crystal & space group & system & theory & remark & result & experiment \\
\hline
tetragonal PbZrO4 & #109 & - & PBEsol & - & computed energy band gap 0.80 eV & - \\
monoclinic MgSbSeSI & #12 & - & r²SCAN & - & density 4.749 g/cm³; average nearest-neighbor distance 2.654 angstrom; unit-cell parameter a 13.57 angstrom; unit-cell parameter b 4.014 angstrom; unit-cell edge length c 9.877 angstrom; lattice parameter β (conventional cell) 93.67 deg & - \\
Ni6IrZn2 & C2/m & - & r²SCAN & - & product of resistivity and electron mean free path along the least favourable axis 19.7 ×10⁻¹⁶ Ω m² & - \\
tetragonal Hg3LiPd2Y6 & #107 & - & PBEsol & - & lowest zone-center optical phonon frequency (negative if imaginary) 36.38 1/cm & - \\
tetragonal In2Mg & #129 & - & r²SCAN+rVV10 & - & average volume per atom 24.1 Å^3/atom & - \\
monoclinic Eu3B2S6 & #15 & - & r²SCAN & - & electron density-of-states effective mass 0.36 m_0; Nc at 300 K 5.4e+18 cm⁻³; energy distance to the next-lowest conduction band with the same spin orientation 0.49 eV; energy distance to the bottom of the conduction band of opposite spin 0.57 eV; hole eff. mass 49 m_0; density of states effective mass of holes 21 m_0 & - \\
trigonal Ag2Mg2Y & #164 & - & r²SCAN & - & Y 4d electron count per atom (filled states) 2.5; barycentre of the filled part of the Y 4d band referenced to the Fermi energy -1.80 eV; Ag 4d electron count per atom (filled states) 9.8; barycentre of the filled part of the Ag 4d band referenced to the Fermi energy -5.35 eV & - \\
Ba8Pt3P & R-3m & - & r²SCAN+rVV10 & - & density 5.18 g/cm³; energy relative to competing phases 45 meV atom⁻¹; total DOS at the Fermi energy 0.53 per eV per atom & - \\
rhombohedral BaNb2O11P2 & #166 & - & r²SCAN & - & average volume per atom 14.7 Å^3/atom & - \\
amorphous Ge34Si31Se35 & - & - & r²SCAN+rVV10 & a learned potential made the glass; this method failed its lab check; its conductivities tend to be low & vibrational thermal conductivity at 100 K in the Allen–Feldman model 0.201 W/(m·K); vibrational thermal conductivity at 150 K in the Allen–Feldman model 0.223 W/(m·K); vibrational thermal conductivity at 200 K in the Allen–Feldman model 0.233 W/(m·K); vibrational thermal conductivity at 250 K in the Allen–Feldman model 0.238 W/(m·K); vibrational thermal conductivity at 400 K in the Allen–Feldman model 0.244 W/(m·K); vibrational thermal conductivity at 500 K in the Allen–Feldman model 0.246 W/(m·K) & - \\
tetragonal Cd2SiTe4 & #82 & neutral tellurium vacancy & r²SCAN & - & ΔM_tot per vacancy 0.00 μ_B & - \\
C12H21NO & P21 & - & r²SCAN with spin–orbit coupling & - & r2SCAN band gap with spin-orbit coupling 4.21 eV & - \\
antimonselite (antimony(III) selenide) & - & - & r²SCAN+rVV10 & - & formation energy from the elements -0.29 eV per atom & formation enthalpy = -127.7 kJ/mol (298 K) \\
orthorhombic Cu3AsTe4 & #31 & -1.5% (001) biaxial strain & PET-OMat-S (machine-learned potential) & - & total energy per atom referenced to zero strain 3.186 meV atom⁻¹; mean biaxial stress (tension positive) -1.286 GPa & - \\
tetragonal PdRhNi2 & #139 & - & r²SCAN & - & 3d-projected local density of states at the Fermi level per eV per nickel atom 1.19; 4d-projected local density of states at the Fermi level per eV per rhodium atom 0.87; 4d-projected local density of states at the Fermi level per eV per palladium atom 0.60 & - \\
monoclinic ordered AgFeTe0.5S1.5 & #5 & - & MACE-MPA-0 (machine-learned potential) & not the ground state & lowest zone-center optical phonon frequency (negative if imaginary) 16.15 1/cm & - \\